DFT results

Compound  Symmetry  Theory  Remark  Total spin moment [μB/formula unit]
Th-Mn-Al compound ThMn4Al8  No. 139  r²SCAN  -  0.00
Ca-Yb-Sn compound CaYbSn2  No. 123  r²SCAN  -  0.00
CaMg2P2 (calcium magnesium phosphide)  No. 164  r²SCAN  -  0.00
perovskite CoNaF3  -  r²SCAN  -  0.00
Cs4Ca3As2S2  Cccm  HSE06+D3  -  0.00
MgB4O7  Cmcm  r2SCAN+rVV10  -  0.00
Al3LiNaSbTe4  No. 1  r2SCAN+rVV10  -  0.00
Ti2Si2CrC5  P3m1  rSCAN  another spin order may be lower  2.0
ZrNb3O8 (zirconium niobium oxide)  No. 115  r²SCAN  -  0.00
Zn3ZrTi2N6 (zinc zirconium titanium nitride)  No. 36  r2SCANh  -  0.00
LuNiGe2 (lutetium nickel germanide)  No. 71  r²SCAN  -  0.00
LaNb3O9 (lanthanum niobium oxide)  No. 63  r²SCAN  -  0.00
Sr2UCoO6 (strontium uranium cobalt oxide)  No. 225  PBEsol+SOC  doubtful; another spin order may be lower  0.99
W5TcAs12 (tungsten technetium arsenide)  No. 1  r²SCAN  -  0.00
V6CuAu  Pm-3  HSE06  doubtful; another spin order may be lower  5.07
Ti-Ag-Cu-Al compound Ti2AgCu3Al2  No. 6  PBE  -  0.28